Task: estimate the r²SCAN+rVV10 result for zirconium(II) iodide (0001) (P63/mmc).
Answer: surface ionization energy 3.59 eV

Q: What does DFT (r2SCAN) give for the (110) surface of CuBC4N4 (P-43m) (ending in N over C, from the bulk band edges)?
A: The surface ionization energy is 7.35 eV.